DFT results

La₂FeAgC [P4/mmm, #123] | r2SCAN meta-GGA | La 5d contribution to N(E_F) in states per eV per La atom 0.82 | La 4f contribution to N(E_F) in states per eV per La atom 0.070 | Fe 3d contribution to N(E_F) in states per eV per Fe atom 0.51 | Ag 4d contribution to N(E_F) in states per eV per Ag atom 0.063 | C 2p contribution to N(E_F) in states per eV per C atom 0.074
YAu₂Al [P6₃/mmc, #194] | r2SCAN meta-GGA | Y 4d contribution to N(E_F) in states per eV per Y atom 0.75 | Au 5d contribution to N(E_F) in states per eV per Au atom 0.13 | Al 3p contribution to N(E_F) in states per eV per Al atom 0.59
Ru₂ZnGe [Fm3̄m, #225] | r2SCAN meta-GGA | Ru 4d contribution to N(E_F) in states per eV per Ru atom 1.48 | Zn 3d contribution to N(E_F) in states per eV per Zn atom 0.055 | Ge 4s contribution to N(E_F) in states per eV per Ge atom 0.040 | Ge 4p contribution to N(E_F) in states per eV per Ge atom 0.14
Y₆InAl [P4/mmm, #123] | r2SCAN meta-GGA | Y 4d contribution to N(E_F) in states per eV per Y atom 0.80 | In 5s contribution to N(E_F) in states per eV per In atom 0.004 | In 5p contribution to N(E_F) in states per eV per In atom 0.16 | Al 3p contribution to N(E_F) in states per eV per Al atom 0.18